DFT results

ThNI (space group P4/nmm); r2SCAN+rVV10, harmonic; upper-to-lower edge frequency ratio of the lowest phonon band gap (r2SCAN, 1 if no gap) 1.76; r2SCAN zero-point vibrational energy 41.8 meV per atom; r2SCAN vibrational entropy at 298 K 101.4 J/(mol K); r2SCAN harmonic phonon heat capacity at 298 K 65.1 J/(mol K)